## orthorhombic CaCePd2As2 in Pmma
BEEF-vdW results
remark: another spin order may be lower
magnetic moment per formula unit: 0.52 μB

## hexagonal Co7Si4 in P-6m2
DFT-PBE results
remark: another spin order may be lower
magnetic moment per formula unit: 2.2 μB

## SrFe2TiO6 in R32
AM05 results
remark: not the ground state
magnetic moment per formula unit: 6.03 μB

## V9N4 in R-3m
DFT-r2SCAN results
magnetic moment per formula unit: 0.00 μB

## triclinic Li5Cr8Mo3O19 in P1
r2SCAN+U results
magnetic moment per formula unit: 0.00 μB

## trigonal Ag4PbNiO6 in P312
r2SCAN+U results
magnetic moment per formula unit: 0.00 μB

## monoclinic KCo2SnF9 in C2/c
DFT-r2SCAN results
magnetic moment per formula unit: 0.00 μB

## L12 FePd3 in Pm-3m
DFT (LDA) results
magnetic moment per formula unit: 4.22 μB